First-principles data

crystal	symmetry	functional	Debye mean of the sound speeds [km/s]	highest sound speed in any direction [km/s]	lowest sound speed in any direction [km/s]	acoustic impedance of a polycrystal [MRayl]	least lattice thermal conductivity at 300 K by Cahill's model [W/(m K)]
Cs2Zn3SnP4	Cm	r²SCAN+rVV10	2.77	4.88	2.04	20.3	0.58
LuYO2(O2)	Cm	DFT (r2SCAN)	3.40	6.77	2.15	43.2	1.07
Mg3FeO4	C2/m	r²SCAN+U	5.74	9.13	4.88	36.5	1.63
Cd2ZnS3	Cmc21	DFT (r2SCAN)	2.43	4.83	2.01	20.9	0.57